Computed values

GeLiRuV (space group F-43m, #216), temperature: 300 by HSE06 => lattice part of the thermal conductivity parallel to c at 300 K (Boltzmann transport theory, HSE06 hybrid DFT) 27.10 W/m-K, HSE06 isotope effect P = κ_pure/κ_nat − 1 on the lattice thermal conductivity at 300 K 12.1 %
KNb3O8 (space group P2_1/c, #14), temperature: 300 by HSE06 => lattice part of the thermal conductivity parallel to c at 300 K (Boltzmann transport theory, HSE06 hybrid DFT) 1.40 W/m-K